Simulation summary

Calculations on TlGeVI6 [P312, #149] with r²SCAN+U+rVV10 yield a highest ν_NQR(V) of 0.005 MHz, an electric field gradient Vzz at I of -36.7 ×10²¹ V/m², an EFG asymmetry parameter η at the I site of 0.74 and an I quadrupolar coupling constant CQ (absolute value) of 610 MHz.
Calculations on V2MnCo3Ga2 [Pn-3m, #224] with r2SCAN yield a highest ν_NQR(Ga) of 3.94 MHz.